Rh$_2$NiGe (rhodium nickel germanide) (Fm$\bar{3}$m) by DFT (r2SCAN) (remark: metallic, and in good metals electrons carry most of the heat) → Pugh's ratio B/G 3.09, longitudinal acoustic velocity 5.45 km s⁻¹, transverse sound velocity 2.59 km s⁻¹, Debye velocity 2.92 km s⁻¹, characteristic Debye temperature Θ 369 K, minimal lattice thermal conductivity (k$_{min}$) 1.1 W/mK
alpha-Al2O3 (R-3c), Ge on Al's site next to Ti on Al's site by hybrid DFT (HSE06) → M$_{tot}$ (q = +2) 0 μ_B, M$_{tot}$ (q = +1) 1 μ_B, M$_{tot}$ (q = -1) 1 μ_B, M$_{tot}$ (q = -2) 2 μ_B, M$_{tot}$ (q = -4) 2 μ_B
SrHfO3 (Cmcm), (010) surface, ending in Sr2O2 over O, from the bulk band edges by hybrid DFT (HSE06) → valence band maximum below the vacuum level 5.09 eV
LaN (F-43m) by DFT (r2SCAN) → number of electrons in occupied 5d states per La atom 1.7, La 5d-band center vs. VBM (occupied states) -1.89 eV, number of electrons in occupied 4f states per La atom 0.2, La 4f-band center vs. VBM (occupied states) -1.09 eV, number of electrons in occupied 2p states per N atom 3.9, N 2p-band center vs. VBM (occupied states) -1.16 eV
CsLaPdO3 (C2/m) by DFT (r2SCAN) → formation energy from the elements -2.16 eV per atom
PtSn$_3$S$_7$Te (R3m), +3% uniaxial strain along [0001] by HLE17 → directionally averaged hole effective mass (harmonic mean) 0.641 m₀
NbTeO$_5$ (P1) by hybrid DFT (HSE06) → computed E$_g$^dir 3.35 eV, computed SOC-corrected band gap 3.30 eV, computed smallest direct gap including spin–orbit coupling (SOC) 3.30 eV
copper aluminum sulfide (R$\bar{3}$m) by DFT (r2SCAN) → average electronic part of the relative permittivity 6.278, mean long-wavelength refractive index 2.506 [experimental value: CuAlS2 (chalcopyrite, I-42d): refractive index 2.4]
hafnia (Pca2$_1$), pair made of Y incorporated on the Hf sublattice and Ta incorporated on the Hf sublattice (Y$_\text{Hf}$–Ta$_\text{Hf}$) by hybrid DFT (HSE06) (remark: some electrons of Ta_Hf–Y_Hf(-5) may be the host's own; Ta_Hf–Y_Hf(-5) may not be converged; some electrons of Ta_Hf–Y_Hf(-6) may be the host's own; Ta_Hf–Y_Hf(-6) may not be converged) → charge-state transition level (5-/6-) referenced to the VBM 5.72 eV, charge-state transition level (5-/6-) under the CBM 0.37 eV
Co4Ni15Cu (P4/mmm) by r2SCAN with spin–orbit coupling → spin contribution to the magnetization 1.02 T
ordered Rb$_{1.5}$Li$_{0.5}$MgCl$_4$ (P$\bar{3}$m1) by r2SCAN+rVV10 → splitting of the top two valence bands 0.04 eV
Mo$_6$ZnSi (molybdenum zinc silicide) (Pm$\bar{3}$) by DFT (r2SCAN) (remark: metallic, and in good metals electrons carry most of the heat) → electronic thermal conductivity LσT at room temperature (Wiedemann–Franz) 33 W/mK, Pugh's ratio B/G 1.90, longitudinal acoustic velocity 6.75 km s⁻¹, transverse sound velocity 3.76 km s⁻¹, Debye velocity 4.18 km s⁻¹, characteristic Debye temperature Θ 508 K, minimal lattice thermal conductivity (k$_{min}$) 1.3 W/mK
Sc-Zn-In compound Sc$_2$ZnIn (P4/mmm), +2.25% shear strain between [100] and [001] by r2SCAN+SOC → near-Fermi-level density of states (DOS, window half-width ≈ 0.2 eV) 0.673 states/eV per atom, ⟨v$_F$⟩ 3.140 10⁵ m/s, energy difference ΔE with respect to the unstrained lattice 2.388 meV per atom, shear component of the stress tensor 1.666 GPa
LiMn$_2$GaO$_4$ (lithium manganese gallium oxide) (I$\bar{4}$2m) by DFT-PBEsol (remark: not the ground state) → net magnetic moment μ 1.25 μB/atom
ordered Cd$_{0.75}$Hg$_{0.25}$F$_2$ (Pm) by DFT (r2SCAN) → largest normal-mode wavenumber at the simulation cell's Brillouin-zone center 405.6 1/cm, E$_{mix}$ (ref. HgF$_2$ and CdF$_2$, both Pnma) 1.534 meV per atom
YSc2PtGa3Ge2 (Amm2) by DFT (r2SCAN) → DOS(E$_F$) 0.43 per eV per atom